{"formula": "K2PtTe2", "sg": "Immm", "xc": "r2SCAN+rVV10", "field gradient Vzz (K) [×10²¹ V/m²]": 1.01, "field gradient's asymmetry (K)": 0.81, "quadrupole coupling size (K) [MHz]": 1.48, "highest NQR line (K) [MHz]": 0.817, "field gradient Vzz (Te) [×10²¹ V/m²]": -32.8, "field gradient's asymmetry (Te)": 0.29}
{"formula": "Ca6Sb2PS", "sg": "P21/c", "xc": "r2SCAN+rVV10", "field gradient Vzz (Sb) [×10²¹ V/m²]": -6.22, "field gradient's asymmetry (Sb)": 0.52, "quadrupole coupling size (Sb) [MHz]": 81.7, "highest NQR line (Sb) [MHz]": 23.4, "field gradient Vzz (P) [×10²¹ V/m²]": -2.27, "field gradient's asymmetry (P)": 0.81}
{"formula": "Rb2TlPuSe4", "sg": "P2/m", "xc": "r2SCAN+rVV10", "field gradient Vzz (Tl) [×10²¹ V/m²]": 9.43, "field gradient's asymmetry (Tl)": 0.28}
{"formula": "SnSiGe2", "sg": "Pmm2", "xc": "GGA-PBEsol", "volume [Å³/atom]": 24.8}
{"formula": "La4Si2O7Se3", "sg": "I41/amd", "case": "Se monovacancy, Wyckoff position 4a (0, 0.75, 0.12)", "xc": "r2SCAN with HSE06 band edges", "remark": "further charges may be stable", "emission width at 300 K (hole capture at charge +1) [eV]": 0.49}
{"formula": "rhombohedral NaInSe2 (10-14) covered by monoclinic SrBi2O4 (100)", "xc": "r2SCAN+rVV10 with HSE06 band edges", "valence offset (film less substrate) [eV]": -0.68, "conduction offset (film less substrate) [eV]": 1.07}
{"formula": "non-crystalline Si0.52Al0.28B0.2O1.76", "xc": "r2SCAN+rVV10", "remark": "a learned potential made the glass", "density [g/cm³]": 2.40}
{"formula": "Mg3AgAu12", "sg": "P4/mmm", "xc": "r²SCAN", "computed band gap with spin-orbit coupling [eV]": 0.00}
{"formula": "CrTiV2O6", "sg": "R3", "xc": "r2SCAN+U", "formation energy [eV/atom]": -2.66}
{"formula": "ScCuSnSe2Te", "sg": "Cmcm", "case": "Tl substitutional on Sn, 1/6 substitution", "xc": "r²SCAN", "density of states within about 0.4 eV of the Fermi level [states/eV per atom]": 0.158}
{"formula": "1T-Gd2CCl2", "xc": "r2SCAN+rVV10", "highest phonon frequency [cm-1]": 549, "highest longitudinal phonon frequency at gamma [cm-1]": 532, "mean phonon frequency [cm-1]": 198, "Debye temperature of the mean phonon frequency [K]": 379, "widest phonon gap [cm-1]": 13, "zero point energy [meV/atom]": 36.8}
{"formula": "YRu2Al2B", "sg": "P4/mmm", "xc": "r²SCAN", "mean interband ε2 from 800 to 2500 nm": 25}
{"formula": "LiBa2Cu3O6", "sg": "Fmmm", "case": "(001) surface, ending in 2 Ba over 2 O and, on the other side, ending in 2 O over Li", "xc": "r²SCAN", "remark": "The ionisation energy lies outside the usual range, so it may be wrong", "mean surface energy [J/m²]": 0.99, "empty surface states below conduction bottom [eV]": 0.33, "mean tensile surface stress averaged over directions [N/m]": -0.3}
{"formula": "ZnTe", "case": "diffusion of interstitial He, q = 0", "xc": "RPA+ on HSE06's orbitals", "remark": "this method missed its lab check", "migration barrier (in all three dimensions) [eV]": 0.59}
{"formula": "ε-Ti2N", "sg": "P42/mnm", "case": "calculated at 300 K", "xc": "r²SCAN", "remark": "metallic, and in good metals electrons carry most of the heat; the lattice part leaves out scattering by electrons, so may be too high", "electronic thermal conductivity by Wiedemann Franz at 300 K [W/(m K)]": 32, "lattice thermal conductivity (a) [W/(m K)]": 48, "lattice thermal conductivity (b) [W/(m K)]": 48, "lattice thermal conductivity (c) [W/(m K)]": 61}
{"formula": "PrNi4B", "sg": "P6/mmm", "xc": "r²SCAN", "spin polarisation of the current, negative for the minority spin [%]": 0.00, "lowest plasma frequency of any direction [eV]": 2.55, "highest plasma frequency of any direction [eV]": 4.77, "resistivity times mean free path [10⁻¹⁶ Ω m²]": 17.3, "resistivity times mean free path, along the best axis [10⁻¹⁶ Ω m²]": 9.4, "resistivity times mean free path, along the worst axis [10⁻¹⁶ Ω m²]": 29.7}
{"formula": "Rb2LiHgCl5", "sg": "Cmc21", "xc": "r2SCAN+rVV10", "mean Bader basin volume (Rb) [Å³]": 27.1, "mean Bader basin volume (Li) [Å³]": 3.7, "mean Bader basin volume (Hg) [Å³]": 20.4, "mean Bader basin volume (Cl) [Å³]": 33.8}
{"formula": "BaSrCu", "sg": "Pm", "xc": "r2SCAN+rVV10", "formation energy [eV/atom]": 0.03}
{"formula": "CsCdPdF6", "sg": "Imma", "xc": "HSE", "computed least direct gap [eV]": 2.36}
{"formula": "SrCoNiAs2", "sg": "I-4m2", "xc": "r²SCAN", "net magnetic moment [μB/atom]": 0.35}
{"formula": "Li2Al(CO3)(PO4)", "sg": "P21/m", "xc": "r²SCAN", "energy above hull [meV/atom]": 24, "cohesive energy [eV/atom]": 5.56, "density [g/cm³]": 2.59}
{"formula": "Rb2MgMnF6", "sg": "Fm-3m", "case": "Ca substitutional on Mg, 1/4 substitution", "xc": "PBEsol+DMFT", "largest lasting moment of a d shell in the paramagnet [μB]": 4.922, "largest instantaneous moment of a d shell [μB]": 4.930}
{"formula": "CeMg2Si2", "sg": "P4/mmm", "xc": "r²SCAN", "electrons per atom (filled shells, Ce 5d)": 2.5, "band centre from the Fermi level (filled shells, Ce 5d) [eV]": -2.29, "electrons per atom (filled shells, Ce 4f)": 1.2, "band centre from the Fermi level (filled shells, Ce 4f) [eV]": -0.30, "electrons per atom (filled shells, Si 3p)": 3.4, "band centre from the Fermi level (filled shells, Si 3p) [eV]": -2.77}
{"formula": "Zr4Ru(1 0 0) slab", "sg": "I4/m", "case": "slab thickness = 11.7 Å", "xc": "HSEsol", "computed band gap [eV]": 0.00}